Computed values

When HfTiCN (Pmn21) is calculated with r2SCAN+D3(BJ), the density of electronic states g(E) within roughly 0.2 eV on either side of the Fermi level is 0.268 states/eV per atom.

We ran LDA on YSi₂TaO₈ (No. 119) and found that its directionally averaged hole effective mass (harmonic mean) is 2.393 m_0.